DFT results

According to r²SCAN+rVV10, a-Hf0.64Sc0.28Zr0.08O1.31N0.37 (remark: a learned potential made the glass) has a high-frequency relative permittivity (ε∞) of 5.16 and a zero-frequency dielectric constant of 24.2.

At the r²SCAN+rVV10 level, amorphous Ta80Hf14Al6 oxide (remark: a learned potential made the glass) shows a high-frequency relative permittivity (ε∞) of 4.03 and a zero-frequency dielectric constant of 15.5.

At the r²SCAN+rVV10 level, amorphous Si50B45Al5 oxide (remark: a learned potential made the glass; the cells have voids) shows a high-frequency relative permittivity (ε∞) of 2.17 and a zero-frequency dielectric constant of 3.79.

At the r²SCAN+rVV10 level, a-Al0.79La0.14B0.07O1.29N0.14 (remark: a learned potential made the glass) shows a high-frequency relative permittivity (ε∞) of 3.14 and a zero-frequency dielectric constant of 11.0.